Calculated properties

a-Hf16.67Si16.67O66.67, hydrogen interstitial; HSE06 hybrid DFT (remark: this method missed its lab check; a learned potential made the glass; only 2 of 12 sites gave a value); trap level σ over sites (vertical transition 0 → -1, energies from E_v) 0.68 eV